Crystal	Space group	Theory	Result
AuBiF$_4$ (gold bismuth fluoride)	I4$_1$/amd	SevenNet-l3i5 (machine-learned potential)	unit-cell volume 382.9 Å³; number of atoms in the cell 24
Y-Ag-Hg compound YAgHg	Pmmm	r2SCAN+rVV10	volume of the unit cell 134.3 Å³; number of formula units Z 2; volume per atom 22.38 Å³
U-Co-Ga compound UCoGa	P$\bar{6}$2m	r2SCAN	unit cell volume (9 atoms) 149.7 Å³
W-Ir-Al compound WIr$_5$Al$_4$	P4/mmm	r2SCAN	unit cell volume (Z = 1) 136.7 Å³
InHfZr$_2$N$_4$ (indium hafnium zirconium nitride)	P2/m	PBEsol	volume of the unit cell (Z = 1) 95.44 Å³
V10CuAg	C2/m	r2SCAN	unit-cell volume 322.2 Å³; number of atoms in the cell 24
BaZrAs2	P63/mmc	PET-MAD-S 1.6 (machine-learned potential)	volume of the conventional unit cell (Z = 2) 215.0 Å³
PdPS	Pbcn	r2SCAN+rVV10	cell volume V 434.6 Å³; number of formula units Z 8